Simulation summary

- WMg3O6 [P2_1/c], free carriers (electrons): HSE06 + spin-orbit coupling S (900 K, doping 1e+18 cm⁻³) -778 μV/K, S (900 K, doping 1e+19 cm⁻³) -580 μV/K, S (900 K, doping 1e+20 cm⁻³) -382 μV/K, S (900 K, doping 1e+21 cm⁻³) -188 μV/K
- Ta3Sb(PO4)6 [R3], holes: HSE06 + spin-orbit coupling (remark: The holes are so heavy that they may hop rather than move in bands, which the calculation assumes) S (900 K, doping 1e+18 cm⁻³) 721 μV/K, S (900 K, doping 1e+19 cm⁻³) 522 μV/K, S (900 K, doping 1e+20 cm⁻³) 322 μV/K, S (900 K, doping 1e+21 cm⁻³) 102 μV/K
- ZrPdSi [Pnma], electrons: HSE06 + spin-orbit coupling S (900 K, doping 1e+18 cm⁻³) -12 μV/K, S (900 K, doping 1e+19 cm⁻³) -13 μV/K, S (900 K, doping 1e+20 cm⁻³) -24 μV/K, S (900 K, doping 1e+21 cm⁻³) -68 μV/K
- scandium thiophosphate [P-1], free carriers (electrons): r2SCAN + spin-orbit coupling S (900 K, doping 1e+18 cm⁻³) -705 μV/K, S (900 K, doping 1e+19 cm⁻³) -507 μV/K, S (900 K, doping 1e+20 cm⁻³) -309 μV/K, S (900 K, doping 1e+21 cm⁻³) -122 μV/K
- ZnMgSe2 [R3m], free holes: HSE06 + spin-orbit coupling S (900 K, doping 1e+18 cm⁻³) 702 μV/K, S (900 K, doping 1e+19 cm⁻³) 504 μV/K, S (900 K, doping 1e+20 cm⁻³) 311 μV/K, S (900 K, doping 1e+21 cm⁻³) 144 μV/K
- AlGaSbAs [R3m], free carriers (electrons): r2SCAN + spin-orbit coupling (remark: The undoped crystal's own electrons and holes change the coefficient by 10 μV/K or more up to 10¹⁹ per cm³ at 300 K, up to 10¹⁹ at 600 K and up to 10¹⁹ at 900 K, and the second set's often at heavier doping and lower temperature too. Those values hang on the gap, and on giving electrons and holes the same relaxation time. r2SCAN usually makes a gap too narrow. HSE06 gives these bands a gap of 0.04 eV; Its coefficient falls faster with doping than any band allows, so the sums have failed) S (900 K, doping 1e+18 cm⁻³) -41 μV/K, S (900 K, doping 1e+19 cm⁻³) -67 μV/K, S (900 K, doping 1e+20 cm⁻³) -85 μV/K
- cesium difluorophosphate [Pnma], free carriers (electrons): r2SCAN + spin-orbit coupling S (900 K, doping 1e+18 cm⁻³) -553 μV/K, S (900 K, doping 1e+19 cm⁻³) -356 μV/K, S (900 K, doping 1e+20 cm⁻³) -171 μV/K
- Sr3Li4Si2N6 [C2/m], free carriers (electrons): HSE06 + spin-orbit coupling S (900 K, doping 1e+18 cm⁻³) -642 μV/K, S (900 K, doping 1e+19 cm⁻³) -444 μV/K, S (900 K, doping 1e+20 cm⁻³) -250 μV/K, S (900 K, doping 1e+21 cm⁻³) -87 μV/K
- AuTe2I [Pmma], holes: r2SCAN + spin-orbit coupling (remark: The undoped crystal's own electrons and holes change the coefficient by 10 μV/K or more up to 10²⁰ per cm³ at 300 K, up to 10²⁰ at 600 K and up to 10²⁰ at 900 K, and the second set's often at heavier doping and lower temperature too. Those values hang on the overlap, and on giving electrons and holes the same relaxation time. r2SCAN can close a real gap. HSE06 gives these bands no gap) S (900 K, doping 1e+18 cm⁻³) 10 μV/K, S (900 K, doping 1e+19 cm⁻³) 11 μV/K, S (900 K, doping 1e+20 cm⁻³) 21 μV/K, S (900 K, doping 1e+21 cm⁻³) 58 μV/K
- MoLa6O12 [R-3], free holes: HSE06 + spin-orbit coupling (remark: The holes are so heavy that they may hop rather than move in bands, which the calculation assumes) S (900 K, doping 1e+18 cm⁻³) 847 μV/K, S (900 K, doping 1e+19 cm⁻³) 649 μV/K, S (900 K, doping 1e+20 cm⁻³) 450 μV/K, S (900 K, doping 1e+21 cm⁻³) 250 μV/K
- HfGeTe4 [Cmc2_1], free carriers (electrons): HSE06 + spin-orbit coupling S (900 K, doping 1e+18 cm⁻³) -178 μV/K, S (900 K, doping 1e+19 cm⁻³) -420 μV/K, S (900 K, doping 1e+20 cm⁻³) -253 μV/K, S (900 K, doping 1e+21 cm⁻³) -94 μV/K
- zirconium triselenide [P2_1/m], free carriers (electrons): r2SCAN + spin-orbit coupling (remark: The undoped crystal's own electrons and holes change the coefficient by 10 μV/K or more up to 10¹⁸ per cm³ at 600 K and up to 10¹⁹ at 900 K, and the second set's often at heavier doping and lower temperature too. Those values hang on the gap, and on giving electrons and holes the same relaxation time. r2SCAN usually makes a gap too narrow. HSE06 gives these bands a gap of 0.93 eV) S (900 K, doping 1e+18 cm⁻³) -240 μV/K, S (900 K, doping 1e+19 cm⁻³) -372 μV/K, S (900 K, doping 1e+20 cm⁻³) -302 μV/K, S (900 K, doping 1e+21 cm⁻³) -130 μV/K
- calcium hydroxide-II, free holes: HSE06 + spin-orbit coupling S (900 K, doping 1e+18 cm⁻³) 836 μV/K, S (900 K, doping 1e+19 cm⁻³) 637 μV/K, S (900 K, doping 1e+20 cm⁻³) 439 μV/K, S (900 K, doping 1e+21 cm⁻³) 242 μV/K
- YSiF7 [P2_1], free carriers (electrons): r2SCAN + spin-orbit coupling (remark: The electrons are so heavy that they may hop rather than move in bands, which the calculation assumes) S (900 K, doping 1e+18 cm⁻³) -802 μV/K, S (900 K, doping 1e+19 cm⁻³) -604 μV/K, S (900 K, doping 1e+20 cm⁻³) -405 μV/K, S (900 K, doping 1e+21 cm⁻³) -204 μV/K
- WO3 [Pbcm], holes: HSE06 + spin-orbit coupling S (900 K, doping 1e+18 cm⁻³) 794 μV/K, S (900 K, doping 1e+19 cm⁻³) 595 μV/K, S (900 K, doping 1e+20 cm⁻³) 398 μV/K, S (900 K, doping 1e+21 cm⁻³) 208 μV/K
- InZr2C MAX phase [P6_3/mmc], free carriers (electrons): HSE06 + spin-orbit coupling S (900 K, doping 1e+18 cm⁻³) 7 μV/K, S (900 K, doping 1e+19 cm⁻³) 7 μV/K, S (900 K, doping 1e+20 cm⁻³) 7 μV/K
- indium vanadate [I4_1/amd], free holes: r2SCAN + spin-orbit coupling S (900 K, doping 1e+18 cm⁻³) 825 μV/K, S (900 K, doping 1e+19 cm⁻³) 627 μV/K, S (900 K, doping 1e+20 cm⁻³) 429 μV/K, S (900 K, doping 1e+21 cm⁻³) 239 μV/K
- ScY2LaSe6 [R3], free holes: HSE06 + spin-orbit coupling S (900 K, doping 1e+18 cm⁻³) 685 μV/K, S (900 K, doping 1e+19 cm⁻³) 488 μV/K, S (900 K, doping 1e+20 cm⁻³) 297 μV/K, S (900 K, doping 1e+21 cm⁻³) 137 μV/K
- glaserite-type Cr2NaK3O8, free holes: HSE06 + spin-orbit coupling S (900 K, doping 1e+18 cm⁻³) 888 μV/K, S (900 K, doping 1e+19 cm⁻³) 690 μV/K, S (900 K, doping 1e+20 cm⁻³) 492 μV/K, S (900 K, doping 1e+21 cm⁻³) 293 μV/K
- Hg2SnSe4 [I-4], electrons: r2SCAN + spin-orbit coupling (remark: The undoped crystal's own electrons and holes change the coefficient by 10 μV/K or more up to 10¹⁸ per cm³ at 900 K, and the second set's often at heavier doping and lower temperature too. Those values hang on the gap, and on giving electrons and holes the same relaxation time. r2SCAN usually makes a gap too narrow. HSE06 gives these bands a gap of 0.91 eV) S (900 K, doping 1e+18 cm⁻³) -252 μV/K, S (900 K, doping 1e+19 cm⁻³) -164 μV/K
- potassium strontium carbonate fluoride [P-6m2], free holes: HSE06 + spin-orbit coupling S (900 K, doping 1e+18 cm⁻³) 753 μV/K, S (900 K, doping 1e+19 cm⁻³) 554 μV/K, S (900 K, doping 1e+20 cm⁻³) 356 μV/K, S (900 K, doping 1e+21 cm⁻³) 158 μV/K
- barium tetragermanate [P321], free carriers (electrons): r2SCAN + spin-orbit coupling S (900 K, doping 1e+18 cm⁻³) -516 μV/K, S (900 K, doping 1e+19 cm⁻³) -320 μV/K, S (900 K, doping 1e+20 cm⁻³) -144 μV/K
- SnCd2SiAs4 [I-42m], free holes: r2SCAN + spin-orbit coupling (remark: The undoped crystal's own electrons and holes change the coefficient by 10 μV/K or more up to 10¹⁹ per cm³ at 300 K, up to 10²⁰ at 600 K and up to 10²⁰ at 900 K, and the second set's often at heavier doping and lower temperature too. Those values, of which some even have their sign reversed, hang on the gap, and on giving electrons and holes the same relaxation time. r2SCAN usually makes a gap too narrow) S (900 K, doping 1e+18 cm⁻³) -38 μV/K, S (900 K, doping 1e+19 cm⁻³) -26 μV/K, S (900 K, doping 1e+20 cm⁻³) 97 μV/K, S (900 K, doping 1e+21 cm⁻³) 128 μV/K
- HfMgF6 [R-3], free carriers (electrons): HSE06 + spin-orbit coupling S (900 K, doping 1e+18 cm⁻³) -861 μV/K, S (900 K, doping 1e+19 cm⁻³) -663 μV/K